Calculations on a F-on-O substitution (F_O) in orthorhombic strontium zirconate (space group Pnma) (on the 4c site with fractional coordinates (0.48, 0.25, 0.57)) with HSE06 hybrid DFT (remark: further charges may be stable) yield a charge-state transition level (+/0) referenced to the VBM of 5.31 eV and a donor ionization energy (+/0) of 0.00 eV.

With HSE06 hybrid DFT, we obtain for a S-on-N substitution (S_N) in anti-bixbyite magnesium nitride (site at 0 0 0, multiplicity 8, Wyckoff letter a) (remark: further charges may be stable) a charge-state transition level (+/0) referenced to the VBM of 2.72 eV and a donor ionization energy (+/0) of 0.03 eV.